| Formula | Theory | Result |
|---|---|---|
| ZnWO4(010) (P2/c) on ZnCN2(110) (I-42d) | r2SCAN+rVV10 with HSE06 band edges | valence-band edge of ZnWO4 above that of ZnCN2 -1.44 eV; conduction-band edge of ZnWO4 above that of ZnCN2 -2.02 eV |
| I-4 ZnAl2Se4(100) on Pnma Sb2S3(100) | r2SCAN+rVV10 with HSE06 band edges | valence-band edge of ZnAl2Se4 above that of Sb2S3 -0.67 eV; conduction-band edge of ZnAl2Se4 above that of Sb2S3 0.78 eV |